First-principles data

Compound & Space group & Method & net magnetic moment μ [μB per atom] \\
\hline
ScZrBi$_{2}$ & P$\bar{6}$m2 & r2SCAN+rVV10 & 0.00 \\